Q: What does MN15-L give for tetragonal ordered LiMg0.5Zn0.25Cd0.25As (I-42m)?
A: The hole mass (harmonic mean over directions) is 0.268 m_e.

Q: What does r2SCAN+rVV10 give for GaSnSbSe5 (C2/m) (no spin)?
A: The density is 5.25 g/cm³ and the cohesive energy is 3.28 eV/atom.

Q: What does DFT (r2SCAN) give for orthorhombic Bi2GeO5 (Cmc21)?
A: The mean linear thermal expansion at 300 K is 10.2 ppm/K, the mean linear thermal expansion from 300 to 1000 K is 11.1 ppm/K, the fully quasi harmonic thermal expansion at 300 K is 11.1 ppm/K, the mean Gruneisen parameter at 300 K is 0.85, the thermal pressure at 300 K is 1.9 MPa/K and the zero point swelling is 0.53 % of volume.

Q: What does hybrid DFT (HSE06) give for Dy on Ge's site in Be2Ge2As3P (C2) (remark: 4f levels left out)?
A: The transition level above valence band (0/-1) is 0.04 eV and the transition level below conduction band (0/-1) is 1.29 eV.

Task: estimate the DFT (r2SCAN) result for hexagonal ReOs3 (P63/mmc).
Answer: reflectance (450 nm) 58 %, reflectance (550 nm) 51 %, reflectance (633 nm) 50 % and reflectance (650 nm) 49 %

Task: estimate the DFT (r2SCAN) result for LaNb6Sn5 (R-3m).
Answer: calculated band gap 0.00 eV

Q: What does DFT (r2SCAN) give for tetragonal HfGa2Al (I-4m2)?
A: The plasma frequency is 5.33 eV, the rms Fermi velocity is 8.54 ×10⁵ m/s, the resistivity times mean free path is 15.2 ×10⁻¹⁶ Ω m², the lowest plasma frequency is 4.91 eV, the highest plasma frequency is 5.53 eV and the resistivity times mean free path along best axis is 14.6 ×10⁻¹⁶ Ω m².

Q: What does r2SCAN+rVV10 with HSE06 band edges give for an Y2SiO5 (10-1) (C2/c)/HgCdO2 (100) (C2/m) junction?
A: The valence offset (film less substrate) is -0.615 eV and the conduction offset (film less substrate) is 4.09 eV.

Q: What does DFT (r2SCAN) give for trigonal Mg6PdAu2 (P-3m1)?
A: The states at the Fermi level per eV per atom of its element (Pd 4d) is 0.14 and the states at the Fermi level per eV per atom of its element (Au 5d) is 0.041.

Q: What does rev-vdW-DF2 give for a free-standing 2D crystal of trigonal AlSCl (P3m1) (3-layer stack) (remark: doubtful)?
A: The surface electron affinity is 7.16 eV.

Q: What does DFT (r2SCAN) give for monoclinic TaCoRh (C2/m) ((001) plane strained biaxially by -1.5%, remaining dimensions unchanged)?
A: The lowest optical phonon at the zone centre (negative if imaginary) is 115.7 cm⁻¹.

Task: estimate the DFT (r2SCAN) result for C15 NbCo2 (Fd-3m).
Answer: magnetisation 1.00 T and spin polarisation at Fermi level 4 %

Task: estimate the DFT (r2SCAN) result for Tl2PbNp3O12 (R-3m).
Answer: calculated band gap with spin-orbit coupling 0.00 eV

Q: What does BLYP give for orthorhombic Ca2La2Zn (Cmcm) (remark: doubtful: it includes the strain energy of another functional's geometry)?
A: The formation energy is -0.11 eV/atom.

Q: What does DFT (r2SCAN) give for TiCoPdSn (F-43m)?
A: The nearest neighbours (Co–Sn) is 2.72 Å and the nearest neighbours (Ti–Pd) is 2.72 Å.

Task: estimate the DFT (r2SCAN) result for monoclinic Ag6Au2Zn (C2/m).
Answer: states at the Fermi level per eV per atom of its element (Ag 4d) 0.036, states at the Fermi level per eV per atom of its element (Au 5d) 0.069 and states at the Fermi level per eV per atom of its element (Zn 3d) 0.005